PtCo4Ti (F-43m, No. 216) by DFT (PBEsol) -> E_form -0.29 eV atom⁻¹
HfMnZn17 (R3m) by r2SCAN meta-GGA -> E_form -0.06 eV atom⁻¹
CuAgBaCl5 (C2/c, No. 15) by r²SCAN+U+rVV10 -> E_form -1.48 eV atom⁻¹
C18H14N2O3 (P-1, No. 2) by r²SCAN+rVV10 -> E_form -0.12 eV atom⁻¹
Al2Pt5Mg (I4/mmm, No. 139) by r2SCAN meta-GGA -> E_form -0.92 eV atom⁻¹
rock salt ytterbium(II) sulfide (Fm-3m, No. 225) by r2SCAN meta-GGA -> E_form -2.46 eV atom⁻¹; vs expt.: formation enthalpy -97.9 kcal/mol (298 K)
BiSnPdBa (Cmcm, No. 63) by r²SCAN+rVV10 -> E_form -0.80 eV atom⁻¹
V3MgN (Pm-3m, No. 221) by r²SCAN+SOC -> E_form -0.38 eV atom⁻¹
RhMo4V5 (P4/mmm, No. 123) by r2SCAN meta-GGA -> E_form -0.18 eV atom⁻¹
Sc3TiCu4 (P4/mmm) by SOGGA (remark: doubtful: it includes the strain energy of another functional's geometry) -> E_form -0.17 eV atom⁻¹
Ag2LiAsO4 (I-4, No. 82) by r2SCAN meta-GGA -> E_form -1.19 eV atom⁻¹
Sr2Ni4Sn3Ge (P-4m2) by r2SCAN meta-GGA -> E_form -0.39 eV atom⁻¹